First-principles data

compound  space group  functional  result
Au2Sr3Zn  Pnma, orthorhombic  DFT (r2SCAN)  cell volume V (Z = 4) 728.6 Å³; volume per atom 30.36 Å³
Cu4HgNd  F-43m, cubic  DFT (PBEsol)  cell volume V 373.2 Å³; number of formula units Z 4
BeO6Si2Zn  C2, monoclinic  DFT (r2SCAN)  cell volume V 243.8 Å³; number of formula units Z 2
indium(II) telluride  P63/mmc, hexagonal  DFT (LDA)  cell volume V (8 atoms) 268.6 Å³
As2NiZr2  P63/mmc, hexagonal  DFT (PBE)  cell volume V 177.0 Å³; number of formula units Z 2
AlIrO4  Pmmn, orthorhombic  DFT (r2SCAN)  cell volume V (Z = 4) 235.2 Å³
PbCd3Se2Te2  Pmm2  hybrid DFT (HSE06)  cell volume V 278.0 Å³; number of formula units Z 1
AuInTiZn  F-43m, cubic  r2SCAN+rVV10  cell volume V 276.3 Å³; number of atoms in the cell 16
Li3CrF6  R3  r2SCAN+U  cell volume V (hexagonal axes, Z = 3) 290.7 Å³
Ga5Sc15Sn4  Cmcm, orthorhombic  DFT (r2SCAN)  cell volume V 2123 Å³; number of formula units Z 4
Bi2MgO6V  P21/c, monoclinic  r2SCAN+U  cell volume V 241.8 Å³; number of atoms in the cell 20
gallium sesquioxide  Cmc21, orthorhombic  DFT (r2SCAN)  cell volume V (Z = 4) 286.4 Å³
chalcopyrite BeGeP2  -  PET-OMAD-S (machine-learned potential)  cell volume V 276.2 Å³; number of formula units Z 4
CsWF6  C2/c  r2SCAN+U  cell volume V 606.1 Å³; number of atoms in the cell 32; volume per atom 18.94 Å³
Cd2MgZn3O6  Cm  MACE-MPA-0 (machine-learned potential)  cell volume V (Z = 2) 329.9 Å³; volume per atom 13.75 Å³
LiScS2  R-3m  DFT (r2SCAN)  cell volume V (hexagonal axes, 12 atoms) 215.0 Å³